DFT results

## L10 MnNi
GGA-PBE results
volume of the conventional unit cell: 24.88 Å³
number of atoms in the cell: 2

## Ti3Pt2Si3 [Cmcm]
r²SCAN results
volume of the conventional unit cell (Z = 4): 481.3 Å³